Hf6Sn2Si (P-62m) by r2SCAN meta-GGA -> ΔE_hull 0.0 meV per atom, cohesive energy 6.04 eV/atom, electronic DOS g(E_F) 0.33 per eV per atom, γ_band 7.02 mJ/(mol K²), crystal density 11.78 g/cm3, spin-orbit-corrected formation energy per atom -0.554 eV/atom
In₄Zr₅ (P6₃/mcm) by r2SCAN meta-GGA -> ΔE_hull 29 meV per atom, cohesive energy 4.61 eV/atom, electronic DOS g(E_F) 0.78 per eV per atom, γ_band 16.47 mJ/(mol K²), crystal density 7.54 g/cm3
FePd6Cu2 (Fmmm) by r2SCAN meta-GGA -> ΔE_hull 0.0 meV per atom, cohesive energy 4.26 eV/atom, electronic DOS g(E_F) 0.43 per eV per atom, γ_band 9.18 mJ/(mol K²), crystal density 10.87 g/cm3
MgTaRu2 (Fm-3m) by r2SCAN meta-GGA -> ΔE_hull 11 meV per atom, cohesive energy 5.95 eV/atom, electronic DOS g(E_F) 0.70 per eV per atom, γ_band 6.56 mJ/(mol K²), crystal density 11.24 g/cm3, spin-orbit-corrected formation energy per atom -0.388 eV/atom
LaMgGa (Pnma) by r2SCAN meta-GGA -> ΔE_hull 34 meV per atom, cohesive energy 3.34 eV/atom, electronic DOS g(E_F) 0.33 per eV per atom, γ_band 2.34 mJ/(mol K²), crystal density 5.06 g/cm3
As₂MgSn₂ (R3̄m) by r2SCAN+rVV10 -> ΔE_hull 38 meV per atom, cohesive energy 3.26 eV/atom, electronic DOS g(E_F) 0.22 per eV per atom, γ_band 2.60 mJ/(mol K²), crystal density 5.76 g/cm3, spin-orbit-corrected formation energy per atom -0.280 eV/atom
Co₁₂Ni₁₇ (I4̄3m) by r2SCAN meta-GGA -> ΔE_hull 82 meV per atom, cohesive energy 4.62 eV/atom, electronic DOS g(E_F) 0.79 per eV per atom, γ_band 54.2 mJ/(mol K²), crystal density 9.04 g/cm3
ordered SrAu₃In₀.₅Ga₀.₅ (C2/m) by r2SCAN meta-GGA -> ΔE_hull 90 meV per atom, cohesive energy 3.46 eV/atom, electronic DOS g(E_F) 0.39 per eV per atom, γ_band 4.55 mJ/(mol K²), crystal density 10.61 g/cm3, spin-orbit-corrected formation energy per atom -0.523 eV/atom